Calculated properties

C14H12Cl2O2 (P-1) by r2SCAN+rVV10 -> Cl 3p orbital occupancy per atom 5.1, occupied Cl 3p band center relative to the valence band maximum -3.47 eV